Simulation summary

1. Na2NiO2 (space group Immm, no. 71): DFT-r2SCAN volume of the unit cell (10 atoms) 121.3 Å³
2. alpha-magnesium hydride: optB88-vdW conventional cell volume 60.72 Å³, number of atoms in the cell 6, volume per atom 10.12 Å³
3. Ag4Zn2Al (space group I4/mmm): DFT-r2SCAN unit cell volume (Z = 2) 241.3 Å³
4. CoZr4N4 (space group Cmcm, no. 63): DFT-r2SCAN unit cell volume 442.1 Å³, number of formula units Z 4, volume per atom 12.28 Å³